According to MACE-MPA-0 (machine-learned potential), Y3InO (No. 221) has a longitudinal sound velocity vl (polycrystalline) of 4.746 km s⁻¹, a shear sound speed (polycrystalline) of 2.807 km s⁻¹ and an elastic-constant Debye temperature TD of 328.3 K.
At the MACE-MPA-0+D3(BJ) (machine-learned potential) level, Ga3Al2AsP3Sb (No. 5) shows a longitudinal sound velocity vl (polycrystalline) of 5.640 km s⁻¹, a shear sound speed (polycrystalline) of 3.006 km s⁻¹ and an elastic-constant Debye temperature TD of 355.7 K.
According to PBEsol, ZrTiNi4Si4 (No. 65) has a longitudinal sound velocity vl (polycrystalline) of 6.836 km s⁻¹, a shear sound speed (polycrystalline) of 3.592 km s⁻¹ and an elastic-constant Debye temperature TD of 507.9 K.
At the PET-OMat-S (machine-learned potential) level, SnGe3CSi7 (No. 8) shows a longitudinal sound velocity vl (polycrystalline) of 6.099 km s⁻¹, a shear sound speed (polycrystalline) of 3.500 km s⁻¹ and an elastic-constant Debye temperature TD of 424.3 K.